First-principles data

Q: What does r2SCAN+U give for PbCd2Ni6Te3O18 in P63/m?
A: The nearest-neighbour Te–O distance is 1.91 Å, the nearest-neighbour Ni–O distance is 2.03 Å, the nearest-neighbour Cd–O distance is 2.23 Å and the nearest-neighbour Pb–O distance is 2.66 Å.